Q: What does rVV10 give for rhombohedral Bi₃AsTe₆ in R3m, rhombohedral?
A: The formation energy per atom is -0.2 eV atom⁻¹.